With HSE06, we obtain for monoclinic Cd₂Cs₂SSe₂ in C2/m, #12 ((100) biaxial strain, ε = +1%) a V/N of 34.8 Å^3/atom.

Calculations on a RhBi/AlN(0001) Schottky junction with r²SCAN yield an interfacial energy of 2.28 J/m2.

With HSE06, we obtain for K2NiF4-type Ca₂GeO₄ a theoretical direct gap Eg,dir of 5.633 eV.

With r²SCAN, we obtain for rutile SnO₂ in P4₂/mnm, #136 (at T = 300 K) a lattice thermal conductivity along the a axis of 39 W/m·K, a LTC along the b-axis of 39 W/m·K and a κL,c of 59 W/m·K. Measurements on SnO2 (P42/mnm) find a thermal conductivity of 55 W/(m K) (rutile, in the basal plane) and a thermal conductivity of 51.4 W/(m K) (tetragonal, single crystal, along c, 298 K, laser flash).

Calculations on monoclinic NiCu₂Tl₂F₆ in C2/m, #12 with HSE06 yield a theoretical electronic band gap of 3.04 eV.

With HSE06, we obtain for rhombohedral BiRa₂At in R3̄m, #166 a theoretical electronic band gap of 1.16 eV.

Calculations on PuVO3 in P21/c with r2SCAN+U yield an O 2p electron count per atom (filled states) of 4.9 and a band center ε_2p − E_VBM of occupied O states of -4.63 eV.

With HSE06, we obtain for N at the S position (N_S) in rhombohedral Ga₄ZnAs₄S in R3m, #160 a transition level ε(0/−) measured from the VBM of 0.04 eV and a transition level ε(0/−) measured down from the CBM of 1.39 eV.

Calculations on PaNCl in Pmmn with r2SCAN+rVV10 yield a mh* along b of 1.8 m_e, a hole effective mass along the a axis of 15 m_e and a mh* (∥ c) of 48 m_e.

Calculations on orthorhombic Th₅AsS₄ in Immm, #71 with r²SCAN yield a theoretical electronic band gap of 0.00 eV.

Calculations on cubic RuNiMgGe in F4̄3m, #216 with HSE06 yield a theoretical electronic band gap of 0.00 eV.

Calculations on Cd5Te4S in I-4 with r²SCAN yield a total magnetic moment per atom of 0.00 μ_B/atom.